1. cubic Cu3VS4 (110) grown on orthorhombic GeSe (001): r²SCAN+rVV10 shortest distance across the interface 2.36 Å
2. AlAs/Al0.875Ga0.125As heterostructure on a (001) Al0.875Ga0.125As substrate: HSE06+SOC conduction band offset of Al0.875Ga0.125As with respect to AlAs 0.070 eV, valence band offset of AlAs with respect to Al0.875Ga0.125As -0.076 eV, calculated energy gap of AlAs 1.991 eV, calculated energy gap of Al0.875Ga0.125As 1.985 eV
3. CdZn3O4 (space group Pmn21): r2SCAN meta-GGA effective longitudinal optical phonon frequency 64 meV
4. Nb3Al2C (space group P4132), at a temperature of 300 K: r2SCAN meta-GGA frequency at which the normalised accumulated lattice thermal conductivity reaches 50% 91 cm^-1, frequency at which the normalised accumulated lattice thermal conductivity reaches 90% 165 cm^-1
5. InGa3Se4 (space group P3m1): r²SCAN+rVV10 ΔEf -0.66 eV per atom
6. CsLiZrF6 (space group P312): DFT (PBEsol) ΔEf -3.43 eV per atom
7. BaSn2S5 (space group Pccn): rev-vdW-DF2 ΔEf -0.93 eV per atom
8. Cu7Se4 (space group I41/amd), (112) surface: r2SCAN meta-GGA E_surf 0.39 J m⁻²